DFT results

Ni$_2$RuAl$_4$ [R3m, No. 160]; BEEF-vdW; formation energy -0.22 eV per atom
CrSiF$_6$·4H$_2$O [P2$_1$/c, No. 14]; r2SCAN+U+rVV10; shear modulus 14.7 GPa; Young's modulus 37.7 GPa; Poisson ratio 0.28; density 2.50 g/cm³; hydrostatic bulk modulus 25.8 GPa; universal anisotropy index 2.7